We ran r2SCAN on Cs2Np3O8(SeO3)2 (P-1, no. 2) and found that its average electron effective mass is 11.00 mₑ.
When Cs2N3I (P4/mbm, no. 127) is calculated with SevenNet-l3i5 (machine-learned potential), the lowest zone-center optical phonon frequency (negative if imaginary) is 33.61 cm⁻¹.
When pavonite (AgBi3S5) is calculated with r2SCAN, the average on-site force constant of Ag is 36 N/m, the average on-site force constant of Bi is 93 N/m and the average on-site force constant of S is 79 N/m.
We ran r2SCAN on Pt3Ag4 (C2/m) and found that its width of the hyperbolic region is 0.00 eV and its mean imaginary dielectric constant ε₂ due to interband transitions at wavelengths of 800 to 2500 nm is 42.
We ran PBEsol on FePSe (Pmn21, no. 31) (remark: without LO-TO splitting) and found that its ω_max(Γ) is 405 cm⁻¹.
We ran r2SCAN on TiTaInC (P-6m2, no. 187) and found that its real permittivity ε′ at 633 nm is 5.2 and its ε″(633 nm) is 16.
We ran DD-r2SCANH on a neutral zinc monovacancy (site 4 of 7) in CdZn7S6Se2 (P3m1, no. 156) (48 atoms/cell) and found that its theoretical largest Eg near the Fermi energy is 2.077 eV and its theoretical energy gap between occupied and unoccupied states is 0.000 eV.
We ran r2SCAN on Sc2OsB2 (Cmmm) and found that its G is 119 GPa and its elastic modulus (E) is 294 GPa.
We ran r2SCAN on Ca2Fe9O13 (C2/m) and found that its dNN(Fe–O) is 1.88 angstrom and its dNN(Ca–O) is 2.29 angstrom.
When Y3Ga (I-4, no. 82) is calculated with r2SCAN, the E_f is -0.34 eV/atom.
When Rh2VIn (I4/mmm) is calculated with r2SCAN, the Rh 4d orbital occupancy per atom is 8.4, the occupied Rh 4d band centre relative to EF is -2.75 eV, the V 3d orbital occupancy per atom is 3.7, the occupied V 3d band centre relative to EF is -2.03 eV, the In 5s orbital occupancy per atom is 1.1 and the occupied In 5s band centre relative to EF is -6.70 eV.
We ran r2SCAN on a (331)-oriented surface of Sc2AgZn (Fm-3m, no. 225) and found that its work function φ is 3.47 eV.
We ran SevenNet-0 (machine-learned potential) on GaAl5SbAs5 (P3m1, no. 156) (-4.5% biaxial strain parallel to (0001)) (remark: without LO-TO splitting) and found that its ω_max(Γ) is 349 cm⁻¹.
We ran r2SCAN on Mg2Au5Al (Pbam) and found that its Fermi-level density of states g(EF) in the presence of SOC is 0.25 per eV per atom.
We ran r2SCAN on Li3NpPu2S6 (C2/m) and found that its volume per atom is 21.6 Å^3/atom.
When a neutral interstitial hydrogen atom in Ba2YAg3Bi4 (P-4m2, no. 115) (30-atom supercell, referenced to the pure elements) is calculated with r2SCAN+D3(BJ), the defect formation energy is -0.63 eV.